First-principles data

| Formula | Symmetry | System | Method | Calculated band gap [eV] |
|---|---|---|---|---|
| VMoN | P4/nmm | fixed NbMoN cell | AM05 | 0.00 |
| BaMg3 | P6_3/mmc | - | r2SCAN+rVV10 | 0.00 |
| Y3Lu3Ta2O14 | C2 | sheared by +2.4% between the [010] and [001] axes | r2SCAN meta-GGA | 3.89 |
| PdPtAg2 | P6_3/mmc | - | r2SCAN meta-GGA | 0.00 |